With r2SCAN, we obtain for Ba$_2$Ga$_5$Ge$_3$ [P$\bar{4}$m2] a real permittivity ε′ at 633 nm of 0.78 and an imaginary part of the dielectric function at 633 nm of 25.

Calculations on Ca$_4$SeS$_3$ [Pm$\bar{3}$m] with r2SCAN yield a net magnetization of 0.00 μB/atom.

With r2SCAN, we obtain for Se substituting for N in Ti2N [P-3m1] (1 in 9) a ΔE$_{sub}$ of 4.02 eV.

Calculations on La$_6$Au$_2$CO [P2$_1$/c] with r2SCAN yield a Drude plasma frequency of 2.37 eV, a √⟨v_F²⟩ of 3.04 ×10⁵ m/s, an electrical resistivity times electron MFP of 28.5 ×10⁻¹⁶ Ω m², a lowest free-carrier plasma energy of 2.12 eV, a max. plasma freq. of 2.65 eV and a best-axis ρλ of 24.0 ×10⁻¹⁶ Ω m².

With r2SCAN, we obtain for Y$_2$ZrS$_5$ [Pnma] a highest phonon frequency ω$_{max}$ of 372 1/cm, a highest Γ-point LO phonon wavenumber of 368 1/cm, a DOS-weighted average phonon frequency ω$_{av}$ of 210 1/cm, a Debye temperature from the first moment of the phonon density of states of 402 K, a largest phonon band gap of 0 1/cm and a zero-point energy of 39.0 meV atom⁻¹.

With PBEsol, we obtain for calcium hafnium oxide [C2/m] an ε$_s$ of 12.8.

With PBEsol, we obtain for HfTiRh$_6$ [P4/mmm] ((001) plane strained biaxially by +1.2%) a mean density of states in a window of roughly ±0.2 eV centred on E$_F$ of 0.938 states/eV per atom, a strain energy of 4.704 meV atom⁻¹ and a mean in-plane normal stress in the tension-positive convention of 4.253 GPa.

With r2SCAN + spin-orbit coupling, we obtain for Ba$_2$MgTe$_3$ [Pnma] a valence-band spin splitting of 0.00 meV, a valence-band spin-splitting constant of 0.00 eV Å, a spin splitting of the conduction band of 0.00 meV and a spin-splitting parameter α of the conduction band of 0.00 eV Å.

Calculations on EuZnGe [P6$_3$/mmc] with r2SCAN+rVV10 yield a V/N of 22.3 Å³/atom.

With HSE06, we obtain for Ag3GeO4 [P-43n] a theoretical band gap of 0.00 eV.

Calculations on C on P's site next to C on P's site in zinc-blende InP [F-43m] with r2SCAN yield a pairing energy for C$_{P}$′ + C$_{P}$′ -> (C$_{P}$–C$_{P}$)′′ (isolated defects minus complex) of -0.37 eV.

Calculations on Mg8FeAl15O32 [R-3m] with r2SCAN yield a modulus of elasticity in shear of 104 GPa and an E-modulus of 267 GPa.

With PBEsol, we obtain for Fe4Ge [I4/m] (spins parallel) a net magnetization of 1.64 μB/atom.

Calculations on Mn$_3$Mg$_2$STe$_4$ [R3m] with r2SCAN (remark: not the ground state) yield a lowest zone-center optical phonon frequency (negative if imaginary) of 25.56 1/cm.

With r2SCAN, we obtain for Hf$_2$FeNiBi$_2$ [I$\bar{4}$2d] an effective mass of holes in the a–b plane of 1.4 m_e and a hole effective mass along c of 9.1 m_e.

With rMS-RPBEl, we obtain for La$_2$Pd$_4$Al$_3$Si [P$\bar{4}$m2] a V/N of 19.4 Å³/atom.

Calculations on the (0001) CaNbO$_3$ surface [R3c] (top layer Ca, then 3 O) with r2SCAN yield a work function of 2.83 eV.

With r2SCAN+rVV10, we obtain for CrTi2Se6 [C2/m] a bulk elastic modulus of 36 GPa.

Calculations on Cs$_2$KRhF$_6$ [Fm$\bar{3}$m] with r2SCAN yield a V/N of 18.6 Å³/atom.

With r2SCAN, we obtain for a sulfur–vacancy defect pair (S$_{As}$–v$_{Ga}$) in CuAu-type InGaAs$_2$ (compositionally ordered alloy) a minimum computed energy of the pair at 4.84 Å relative to the pair at its shortest separation (total charge -2) of 0.61 eV and a minimum computed energy of the pair at 5.01 Å relative to the pair at its shortest separation (total charge -2) of 0.66 eV.

With r2SCAN, we obtain for dicalcium ruthenate [Pbca] a ruthenium 4d occupation number per atom of 5.9, a VBM-referenced center of mass of the occupied Ru 4d partial DOS of -3.85 eV, an oxygen 2p occupation number per atom of 5.1 and a VBM-referenced center of mass of the occupied O 2p partial DOS of -3.86 eV.

With r2SCAN+rVV10, we obtain for In2Ga3AlAs6 [P1] an E$_{form}$ of -0.43 eV atom⁻¹.

With HSE06 + spin-orbit coupling, we obtain for p-type conduction in InAlP$_2$ [I$\bar{4}$2d] a maximum power factor divided by relaxation time at room temperature of 17 ×10¹⁰ W/(m K² s), a maximum power factor divided by relaxation time at 600 K of 50 ×10¹⁰ W/(m K² s) and a maximum power factor divided by relaxation time at 900 K of 87 ×10¹⁰ W/(m K² s).

With r2SCAN+rVV10, we obtain for Cs$_2$U$_2$PuTe$_6$ [C2/m] a CBM effective mass of 2.40 m_e.

Calculations on Mo2S [P4/nmm] with G₀W₀@r2SCAN yield a τ$_e$ at 2 eV (G₀W₀) of 5.4 fs, a λ$_{IMFP}$ of electrons at an energy of 2 eV (G0W0) of 1.5 nm, a λ$_{IMFP}$ of electrons at an energy of 5 eV (G0W0) of 0.9 nm, an inelastic lifetime τ of 2 eV holes in the G0W0 approximation of 7.5 fs and a G0W0 hole inelastic mean free path at 2 eV of 3.0 nm.

As measured, Al2SiO5 (P-1) has a density of 3.675 g/cm³ (kyanite, 298 K, X-ray diffraction). Calculations on kyanite (Al$_2$SiO$_5$) with r2SCAN yield a calculated density of 3.67 g/cm³, a ΔE vs. competing phases of -6 meV atom⁻¹ and a cohesive energy E$_c$ of 6.46 eV atom⁻¹.

With r2SCAN + spin-orbit coupling, we obtain for MnPd14Ag [P4/mmm] a magnetocrystalline anisotropy constant of -0.49 MJ/m³, a magnetic anisotropy ΔE of -0.74 meV per magnetic atom and a net spin magnetization of 0.43 T.

With r2SCAN+rVV10, we obtain for C$_{15}$H$_{12}$BrNO [P2$_1$] an energy above the hull (EAH) of 232 meV atom⁻¹, a cohesive energy E$_c$ of 5.15 eV atom⁻¹ and a calculated density of 1.67 g/cm³.

With r2SCAN+rVV10 shifted to the HSE06 gap, we obtain for BaYAgS$_3$ [C2/m] a refractive index at 589 nm nearly normal to the bc plane of 2.55, a 589 nm refractive index for polarization 4° off the c-axis of 2.59 and a RI at 589 nm (along b) of 2.63.

With r2SCAN, we obtain for YSc3 [Cmcm] an electric field gradient V$_{zz}$ at Y of 1.95 ×10²¹ V/m² and an EFG asymmetry (Y) of 0.32.

With HSE06+D3, we obtain for In$_3$AsSe$_6$ [P$\bar{1}$] a V/N of 24.5 Å³/atom.

Calculations on SrGaF$_6$ [R$\bar{3}$m] with r2SCAN yield a lightness (L*) of 21, an a* value of 30, a CIE 1976 b* coordinate of 14 and a CIE 1976 a,b chroma of 33.